With r2SCAN, we obtain for amorphous Co–Hf–Nb–Ta (65 at.% Co, 18 at.% Hf, 10 at.% Nb and 7 at.% Ta) (remark: a learned potential made the glass) a harmonic c_V at 500 K of 0.264 kJ/(kg K) and a harmonic c_V at 600 K of 0.266 kJ/(kg K).
Calculations on amorphous HfTiOx (Hf:Ti = 56:44) with r²SCAN+rVV10 (remark: a learned potential made the glass) yield a harmonic c_V at 100 K of 0.143 kJ/(kg K), a harmonic c_V at 150 K of 0.220 kJ/(kg K), a harmonic c_V at 200 K of 0.282 kJ/(kg K), a harmonic c_V at 250 K of 0.328 kJ/(kg K), a harmonic c_V at 300 K of 0.363 kJ/(kg K) and a harmonic c_V at 400 K of 0.407 kJ/(kg K).
With r²SCAN+rVV10, we obtain for amorphous As–Sb–Se (48 at.% As, 14 at.% Sb and 38 at.% Se) (remark: a learned potential made the glass) a harmonic c_V at 500 K of 0.295 kJ/(kg K) and a harmonic c_V at 600 K of 0.297 kJ/(kg K).
With r²SCAN+rVV10, we obtain for amorphous Al0.52Si0.35Ta0.13Ox (remark: a learned potential made the glass) a harmonic c_V at 100 K of 0.203 kJ/(kg K), a harmonic c_V at 150 K of 0.326 kJ/(kg K), a harmonic c_V at 200 K of 0.430 kJ/(kg K), a harmonic c_V at 250 K of 0.516 kJ/(kg K), a harmonic c_V at 300 K of 0.586 kJ/(kg K) and a harmonic c_V at 400 K of 0.686 kJ/(kg K).
With r²SCAN+rVV10, we obtain for amorphous indium tin zinc oxide (In0.69Sn0.21Zn0.1O1.555) (remark: a learned potential made the glass) a harmonic c_V at 100 K of 0.168 kJ/(kg K), a harmonic c_V at 150 K of 0.242 kJ/(kg K), a harmonic c_V at 200 K of 0.299 kJ/(kg K), a harmonic c_V at 250 K of 0.341 kJ/(kg K), a harmonic c_V at 300 K of 0.370 kJ/(kg K) and a harmonic c_V at 400 K of 0.407 kJ/(kg K).
Calculations on amorphous As–Te–Se (13 at.% As, 63 at.% Te and 24 at.% Se) with r²SCAN+rVV10 (remark: a learned potential made the glass) yield a harmonic c_V at 500 K of 0.226 kJ/(kg K) and a harmonic c_V at 600 K of 0.227 kJ/(kg K).
With r²SCAN+rVV10, we obtain for amorphous Ge–Te–Se (24 at.% Ge, 21 at.% Te and 55 at.% Se) (remark: a learned potential made the glass) a harmonic c_V at 100 K of 0.201 kJ/(kg K), a harmonic c_V at 150 K of 0.237 kJ/(kg K), a harmonic c_V at 200 K of 0.255 kJ/(kg K), a harmonic c_V at 250 K of 0.265 kJ/(kg K), a harmonic c_V at 300 K of 0.270 kJ/(kg K) and a harmonic c_V at 400 K of 0.276 kJ/(kg K).
Calculations on amorphous In–Ge–Te (12 at.% In, 38 at.% Ge and 50 at.% Te) with r²SCAN+rVV10 (remark: a learned potential made the glass) yield a harmonic c_V at 100 K of 0.188 kJ/(kg K), a harmonic c_V at 150 K of 0.212 kJ/(kg K), a harmonic c_V at 200 K of 0.222 kJ/(kg K), a harmonic c_V at 250 K of 0.227 kJ/(kg K), a harmonic c_V at 300 K of 0.230 kJ/(kg K) and a harmonic c_V at 400 K of 0.233 kJ/(kg K).
Calculations on amorphous W–Ni–N (49 at.% W, 30 at.% Ni and 21 at.% N) with r2SCAN (remark: a learned potential made the glass) yield a harmonic c_V at 500 K of 0.213 kJ/(kg K) and a harmonic c_V at 600 K of 0.216 kJ/(kg K).
With r²SCAN+rVV10, we obtain for amorphous Ti83Al17 oxide (remark: a learned potential made the glass) a harmonic c_V at 100 K of 0.233 kJ/(kg K), a harmonic c_V at 150 K of 0.390 kJ/(kg K), a harmonic c_V at 200 K of 0.518 kJ/(kg K), a harmonic c_V at 250 K of 0.617 kJ/(kg K), a harmonic c_V at 300 K of 0.691 kJ/(kg K) and a harmonic c_V at 400 K of 0.787 kJ/(kg K).
With r²SCAN+rVV10, we obtain for amorphous Ag–Sb–Se (5 at.% Ag, 39 at.% Sb and 56 at.% Se) (remark: a learned potential made the glass) a harmonic c_V at 500 K of 0.254 kJ/(kg K) and a harmonic c_V at 600 K of 0.255 kJ/(kg K).
Calculations on amorphous In64Si20Zn16 oxide with r²SCAN+rVV10 (remark: a learned potential made the glass) yield a harmonic c_V at 100 K of 0.185 kJ/(kg K), a harmonic c_V at 150 K of 0.267 kJ/(kg K), a harmonic c_V at 200 K of 0.330 kJ/(kg K), a harmonic c_V at 250 K of 0.377 kJ/(kg K), a harmonic c_V at 300 K of 0.412 kJ/(kg K) and a harmonic c_V at 400 K of 0.459 kJ/(kg K).